First-principles data

formula; symmetry; system; functional; remark; result
Ag₃TaTe₄; P4̄3m; -; r2SCAN+rVV10; -; "average phonon frequency of the Ag atoms 97 cm^-1; average phonon frequency of the Ta atoms 135 cm^-1; average phonon frequency of the Te atoms 118 cm^-1"
BaLa2Sc2O7; I4/mmm; (101) surface; DFT-r2SCAN; -; valence band maximum below the vacuum level 3.98 eV
AgGaGeSe₄(001) slab; I4̄; terminated by 2 Se over AgGa, from the bulk band edges; r2SCAN+rVV10; -; CBM depth below vacuum 4.35 eV
HgReO4; P21/c; -; r2SCAN+rVV10; -; "d_NN(Re–O) 1.72 Å; d_NN(Hg–O) 2.23 Å"
V3Cr3Si2; R32; -; DFT-r2SCAN; -; "bare intraband plasma frequency ħω_p 2.98 eV; lowest volume plasmon energy E_p 21.42 eV; solar absorptance of an opaque sample 37 %; VLT (10 nm film) 12 %; width of the hyperbolic frequency range 0.00 eV; mean imaginary dielectric constant ε₂ due to interband transitions at wavelengths of 800 to 2500 nm 54"
zinc-blende AlN; -; hydrogen in an interstitial position (Hᵢ); r2SCAN with HSE06 band edges; -; "(−1/+1) charge transition level above the VBM 3.12 eV; (−1/+1) charge transition level below the CBM 1.43 eV"
B₂Li₂Na₂O₅; Cmcm; -; r2SCAN shifted to the HSE06 gap; -; "index of refraction along a at a wavelength of 589 nm 1.51; refractive index for 589 nm light polarised parallel to the b-axis 1.60; refractive index for 589 nm light polarised parallel to the c-axis 1.57"
Mn₄Pt₁₅Ta; P4/mmm; -; DFT-r2SCAN; -; "resistivity–mean free path product along the worst axis 18.5 ×10⁻¹⁶ Ω m²; degree of transport spin polarisation 6 %"
BaHf₂K₃O₁₂W₂; P4̄m2; -; the RPA on the rivals' mixture (on r2SCAN's orbitals); -; energy above the mixture of competing phases (RPA) 44 meV per atom
Cu₃In₄; R3̄m; -; DFT-HSE06; -; D(E) averaged from about 0.2 eV below to about 0.2 eV above E_F 0.267 states/eV per atom
Ra3Fe2CmO9; P-3m1; -; r2SCAN+U; -; "magnitude of the Fe spin magnetic moment with spin-orbit coupling 3.81 Bohr magnetons; size of the spin moment μ_S per curium atom with spin-orbit interaction included 4.66 Bohr magnetons"
BiLaO₄; C2/c; at 600 K; DFT-r2SCAN; -; "κ_L along a in a single 100 nm grain 2.3 W m-1 K-1; grain-interior phonon thermal conductivity parallel to b at 100 nm grain size 1.6 W m-1 K-1; lattice thermal conductivity κ_L of an individual 100 nm crystallite along the c axis 2.1 W m-1 K-1"
BaMg₃Y₂; P4/mmm; -; DFT-r2SCAN; -; formation enthalpy -0.06 eV/atom
PtPd3Te8; P-3m1; Fe substituting for Pd (site 2 of 2), 1 in 9; vdW-DF2; -; D(E) averaged from about 0.4 eV below to about 0.4 eV above E_F 0.501 states/eV per atom
monolayer antimonene on Pt(111); -; -; r2SCAN+rVV10 with HSE06 band edges; this method failed a lab check: a barrier's change between two contacts, against spectra; "n-type Schottky barrier height 0.961 eV; p-type Schottky barrier height 0.509 eV"
Im-3m Na(110) on Immm Ti3B4(001); -; -; r2SCAN+rVV10; -; "W_sep 0.878 J m-2; shortest interfacial contact distance 3.39 Å; CPD -0.991 eV"